Computed values

[r2SCAN+U and HSE06] CrAlIn2O6 (space group R3): vibrational frequency with the highest IR intensity = 451 cm-1, IR intensity of the most intense mode = 2186 km/mol, infrared intensity sum = 7941 km/mol, highest polar LO phonon frequency = 721 cm-1
[MACE-MPA-0 (machine-learned potential)] Nb2La5O12 (space group C2/m), +0.75% strain applied along the [100] axis: volume per atom = 15.8 Å³ per atom
[GGA-PBEsol] HgAgSr2 (space group Amm2): volume per atom = 31.2 Å³ per atom
[rSCAN] FeIrAs (space group P-62m), on the lattice of FeCoAs: density of electronic states g(E) within roughly 0.2 eV on either side of the Fermi level = 0.358 states/eV per atom, spin polarization around the Fermi energy = -60.66 %, highest spin moment of any atom = 2.308 μB
[r²SCAN] AuCoY3 (space group C2/m): total magnetic moment per atom = 0.00 μB per atom
[r²SCAN] AlCoFe4, (110) thin film, slab thickness of about 8 Å: total magnetic moment per atom = 2.04 μB per atom
[r²SCAN] ScMn3Si2 (space group P6/mmm): intraband plasma frequency = 2.65 eV, square root of the mean-square Fermi velocity = 3.03 ×10⁵ m/s, λ × ρ0 = 22.6 ×10⁻¹⁶ Ω m², minimum plasma frequency = 1.60 eV, plasma frequency along the direction where it is highest = 3.99 eV, resistivity–mean free path product along the best axis = 10.4 ×10⁻¹⁶ Ω m²
[BEEF-vdW] Pt3LuB (space group P4mm): volume per atom = 16.0 Å³ per atom
[r²SCAN] kagome SnFe (space group P6/mmm): % change in a per 1% change in cell volume = 0.30, percent change in lattice parameter c per 1% change in volume = 0.39
[r2SCAN + SOC] YGaO3 (space group P63/mmc), holes: 900 K Seebeck coefficient when doped to 1e+18 carriers per cubic centimeter = 813 μV K⁻¹, 900 K Seebeck coefficient when doped to 1e+19 carriers per cubic centimeter = 615 μV K⁻¹, 900 K Seebeck coefficient when doped to 1e+20 carriers per cubic centimeter = 418 μV K⁻¹, 900 K Seebeck coefficient when doped to 1e+21 carriers per cubic centimeter = 238 μV K⁻¹
[HSE] tetragonal SiS2 (space group I-42d), Si on S's site (remark: further charges may be stable): E(4+/2+) - E_VBM = 0.45 eV, E_CBM - E(4+/2+) = 3.75 eV, E(2+/+) - E_VBM = 1.10 eV, E_CBM - E(2+/+) = 3.10 eV, E(+/0) - E_VBM = 1.47 eV, E_CBM - E(+/0) = 2.73 eV
[r2SCAN + SOC] Ge2SiO6 (space group C2/c), n-type carriers: 900 K Seebeck coefficient when doped to 1e+18 carriers per cubic centimeter = -548 μV K⁻¹, 900 K Seebeck coefficient when doped to 1e+19 carriers per cubic centimeter = -351 μV K⁻¹, 900 K Seebeck coefficient when doped to 1e+20 carriers per cubic centimeter = -167 μV K⁻¹